Simulation summary

DFT (r2SCAN) predicts that Re4TaV3 (Im-3m) has a unit cell volume (16 atoms) of 231.2 Å³. BEEF-vdW predicts that Au7Pt (I4/mmm) has a unit cell volume (16 atoms) of 291.6 Å³. DFT (r2SCAN) predicts that Na2Eu2Ti3O10 (I4/mmm) has a cell volume of 412.4 Å³ and a number of atoms in the cell of 34. DFT (r2SCAN) gives CuNi2W (P4/mmm) a unit cell volume of 48.21 Å³, a number of formula units Z of 1 and a volume per atom of 12.05 Å³.